Computed values

compound	symmetry	functional	remark	magnetic moment [μB/formula unit]
orthorhombic BaS3V	-	PBEsol	-	0.49
As2EuIr2	P4/nmm	r2SCAN	-	0.00
Mn2O7Ta2	C2/m	r²SCAN+rVV10	not the ground state	10.00
β-OPPrZn	R-3m	r2SCAN	4f moments left out	0.00
MoN5W2	P3	r2SCAN	-	0.00
Pa2Si3Zn	P-6m2	r2SCAN	-	0.00
Li2PdP	P63/mmc	r2SCAN	-	0.00
HfMn2Te6Tl3	C2/m	r²SCAN+rVV10	-	9.32
CoO2Rb	P21	r²SCAN+U	-	0.00
HfP4Ti3	P3m1	r2SCAN	-	0.00
CrGa2Pt4Sc	P4/mmm	r2SCAN	-	0.00
VSb	P4/nmm	r²SCAN+rVV10	-	0.00
AsGaSZn	Pmm2	r²SCAN+rVV10	-	0.00
FeSi2Tb2	C2/m	r2SCAN	4f moments left out	0.00
GaPt11S24	R-3	rev-vdW-DF2	-	0.00
Lu2CoGa8	P4/mmm	r2SCAN	-	0.00
BBr4K	Pnna	r2SCAN	-	0.00
CrO6RhSr2	Cmc21	r²SCAN+U	-	1.0
HO3P	Pbcm	r²SCAN+D4	-	0.00
O16RbSbTe3Zn4	P2/m	r2SCAN	-	0.00
BeH3Na	P21	r2SCAN	-	0.00
perovskite CoF3K	Pm-3m	WC	-	0.00
calcite-type BO3V	-	r²SCAN+U	-	2.0
VCu6In	P4/mmm	r²SCAN+rVV10	not the ground state	2.36
As2TcZr6	P-62m	PBEsol	-	0.00
Hf2Fe3Sn	P63/mmc	MS-B86bl	other calculations of this phase find no net moment	4.19
Ba3CdPu2O9	P321	r²SCAN+U	-	0.00
F6VZr	I4/mmm	PBEsol	-	0.00
Bi2O9Se3	P21/c	r²SCAN+rVV10	-	0.00
LiPd2GaO6	C2/m	r2SCAN	-	0.00
Ga2Mn2Mo	I4/mmm	r2SCAN	-	0.00
Al4Co4La3	I-43m	r2SCAN	-	0.00